With HSE06+SOC, we obtain for holes in BaBiO2Cl [Cmcm] a Seebeck coefficient at 900 K (doping 1e+18 per cm³) of 761 μV/K, a Seebeck coefficient at 900 K (doping 1e+19 per cm³) of 562 μV/K, a Seebeck coefficient at 900 K (doping 1e+20 per cm³) of 364 μV/K and a Seebeck coefficient at 900 K (doping 1e+21 per cm³) of 165 μV/K.
Calculations on electrons in CsSbClF3 [I-42m] with HSE06+SOC yield a Seebeck coefficient at 900 K (doping 1e+18 per cm³) of -745 μV/K, a Seebeck coefficient at 900 K (doping 1e+19 per cm³) of -547 μV/K, a Seebeck coefficient at 900 K (doping 1e+20 per cm³) of -348 μV/K and a Seebeck coefficient at 900 K (doping 1e+21 per cm³) of -149 μV/K.